Computed values

Formula; Symmetry; Functional; Result
Ti-Co-In compound Ti5Co6In; Cmmm; r2SCAN; "elastic modulus c44 97.8 GPa; elastic modulus c55 103 GPa; elastic modulus c66 88.4 GPa"
C28H16Cd2N4O8; P-1; r2SCAN+rVV10; "elastic modulus c45 -3.9 GPa; elastic modulus c46 9.3 GPa; elastic modulus c56 -10.1 GPa"